DFT results

compound	symmetry	system	functional	result	expt.
OI2	I4_1/amd, no. 141	under 0.5 GPa pressure	PBEsol+D3	D(E) averaged from about 0.4 eV below to about 0.4 eV above EF 0.700 states/eV per atom	-
Ni2SrCs3F9	P-3m1, no. 164	-	r²SCAN+U	AFM ordering temperature (TN) 29 K; magnetic transition temperature (MFA) 81 K; asymptotic Curie temperature -83 K; magnon bandwidth 21 meV; maximum spin wave speed c_max 7.9 km s⁻¹	-
AlFeMgO4	P4_122, no. 91	-	r²SCAN+U	modulus of elasticity in shear 96.9 GPa; Young modulus 250 GPa; lateral contraction ratio ν 0.29; theoretical density 4.10 g/cm³; bulk modulus of elasticity 197 GPa; universal elastic anisotropy (AU) 0.43	-
CuAl2AsSe2	I-4m2	(100) surface, ending in CuAl2AsSe2 over CuAl2AsSe2	r2SCAN meta-GGA	surface energy σ 0.67 J/m2	-
Sc6Pd5Au	Cmmm	-	r2SCAN meta-GGA	DOS at the Fermi level (SOC included) 0.62 per eV per atom	-
ThMn4Cu3O12	Im-3, no. 204	-	r²SCAN+U	Js 0.64 T; spin polarization of the density of states at the Fermi level 100 %	saturation moment per atom 0.47 μB (perovskite-like, powder, neutron diffraction)
Zn3Ni12Nb	P4/mmm, no. 123	-	r2SCAN meta-GGA	Nb 4d contribution to N(EF) in states per eV per Nb atom 0.30; Ni 3d contribution to N(EF) in states per eV per Ni atom 0.59; Zn 3d contribution to N(EF) in states per eV per Zn atom 0.019	-
anti-K2NiF4-type Sr4Sb2O	-	-	r²SCAN with spin–orbit coupling	S_undoped(600 K) -319 μV K⁻¹; S_undoped(900 K) -231 μV K⁻¹	-